Computed values

1. CaO6PbScTa (space group #146): DFT-r2SCAN unit-cell volume (hexagonal axes) 390.0 Å³, number of formula units Z 3
2. C2PtTi3 (space group #194): DFT-PBEsol unit cell volume 142.3 Å³, number of atoms in the cell 12
3. BiIn (space group #129): HSE06+D3(BJ) cell volume V 112.8 Å³, number of formula units Z 2, volume per atom 28.19 Å³
4. BaInRh2 (space group #166): DFT-PBEsol unit cell volume (hexagonal axes) 301.3 Å³, number of formula units Z 3
5. Cl6Na3Pb (space group #148): r2SCAN+rVV10 conventional cell volume (hexagonal axes, 60 atoms) 1616 Å³, volume per atom 26.93 Å³
6. Ba2Sr2S3O (space group I4/mmm): DFT-r2SCAN volume of the unit cell (16 atoms) 449.2 Å³, volume per atom 28.08 Å³
7. NbTaW3 (space group #107): DFT (LDA) unit cell volume (Z = 2) 160.8 Å³
8. Cs2I6Th (space group #164): PET-OMat-S (machine-learned potential) cell volume V (9 atoms) 469.5 Å³
9. CaO4Zn3 (space group #1): SevenNet-l3i5 (machine-learned potential) unit cell volume (8 atoms) 109.3 Å³, volume per atom 13.66 Å³
10. AlIr2Mn (space group #123): DFT-r2SCAN conventional cell volume (4 atoms) 55.05 Å³
11. Co5Eu2Fe12 (space group #166): PBE+U unit cell volume (hexagonal axes, Z = 3) 788.3 Å³
12. Ga2AlB3N6 (space group P-62m): HSE06+D3 conventional cell volume (Z = 1) 159.1 Å³
13. Sb4Sc3Y (space group #166): DFT-r2SCAN conventional cell volume (hexagonal axes, 24 atoms) 638.9 Å³
14. Fe4V3 (space group #148): DFT-r2SCAN volume of the conventional unit cell (hexagonal axes) 525.0 Å³, number of atoms in the cell 42
15. Co9Si2Tb (space group #141): DFT-r2SCAN volume of the conventional unit cell (Z = 4) 586.1 Å³, volume per atom 12.21 Å³
16. SbAsS3 (space group Pmn21): r2SCAN+D3(BJ) cell volume 468.6 Å³, number of formula units Z 4
17. rock-salt OZn: DFT-PBE conventional cell volume (8 atoms) 80.92 Å³
18. CuSnTi (space group #186): DFT-PBEsol cell volume 98.15 Å³, number of formula units Z 2
19. FeIr3V2 (space group #65): DFT-PBEsol unit cell volume 156.2 Å³, number of atoms in the cell 12
20. CCo3Ga (space group #221): MACE-MPA-0 (machine-learned potential) unit-cell volume 52.10 Å³, number of atoms in the cell 5
21. zinc-blende AsGa (space group #216): PBE+D3 conventional cell volume (Z = 4) 189.2 Å³
22. InNiPd (space group #129): DFT-PBEsol cell volume 93.69 Å³, number of formula units Z 2, volume per atom 15.62 Å³
23. Cu2ICl (space group P-4m2): GFN1-xTB (tight binding) unit cell volume 100.2 Å³, number of atoms in the cell 4
24. AuMgY2 (space group #123): LAK cell volume V (Z = 1) 103.2 Å³, volume per atom 25.81 Å³